According to r²SCAN+rVV10, the 1T-CoTe2 (0001) surface (spin-restricted) has a surface energy of 0.35 J/m².

According to DFT-r2SCAN, the (110) surface of BeSiO3 (Ibam) has a surface energy of 1.30 J/m².

According to DFT-r2SCAN, the Rh4Pd2Pt (0001) surface (R3m) has a surface energy of 1.45 J/m².

At the DFT-r2SCAN level, the Pt9ZnAl17 (100) surface (I-4m2) shows a surface energy of 1.46 J/m².

According to r²SCAN+U, the K2Cu3Ni2F15 (01-15) surface (R-3m) has a surface energy of 0.52 J/m².

According to DFT-r2SCAN, the Hf6WO6N6 (31-42) surface (R-3) has a surface energy of 1.30 J/m².

At the r²SCAN+rVV10 level, the Sb2OTe2 (210) surface (P4/nmm) (remark: perhaps lowered by a distortion) shows a surface energy of 0.18 J/m².

According to DFT-r2SCAN, the ZrSnO4 (110) surface (P2/c) has a surface energy of 1.42 J/m².

At the DFT-r2SCAN level, the Ba2SrPt (001) surface (Pnna) (outermost layer a half layer of Sr, subsurface Pt) shows a surface energy of 0.45 J/m².

At the HSEsol level, the Fe4Pd4Ni (100) surface (I4/mmm) (8.0 Å thin film) (remark: doubtful: it includes the strain energy of another functional's geometry) shows a surface energy of 1.86 J/m².

At the DFT-r2SCAN level, the ThIr2Ge2 (103) surface (P4/nmm) shows a surface energy of 1.50 J/m².

At the SevenNet-l3i5 (machine-learned potential) level, the TaMo (100) surface (P4/nmm) (8.0 Å thin film) shows a surface energy of 2.72 J/m².

At the DFT-r2SCAN level, the ScNi4As2 (301) surface (P42/mnm) (spin-restricted) shows a surface energy of 1.63 J/m².

According to DFT-r2SCAN, the LaPd2Sb2 (112) surface (P4/nmm) has a surface energy of 0.74 J/m².

At the r²SCAN+rVV10 level, the Sr2CaF6 (051) surface (Immm) shows a surface energy of 0.64 J/m².

At the r²SCAN+rVV10 level, the Ba3Zn2P4 (010) surface (C2/m) (outermost layer Ba3Zn2P4, subsurface Ba3Zn2P4) shows a surface energy of 0.91 J/m².